Computed values

With r²SCAN+rVV10, we obtain for SrSeO₃ (space group Pnma) a magnetic moment of 0.00 μB per atom.